Simulation summary

tin(100)/thorium dioxide (111) (fluorite structure) interface | r²SCAN+rVV10 | metal–substrate distance 2.62 Å
MgCd3O4 (Cmmm) | HSE06 + spin-orbit coupling | σ_a/τ (undoped, 900 K) 0.0031 ×10¹⁸ per Ω m s | intrinsic b-axis conductivity normalised by the relaxation time τ at 900 K 0.0033 ×10¹⁸ per Ω m s | σ_c/τ (undoped, 900 K) 0.0031 ×10¹⁸ per Ω m s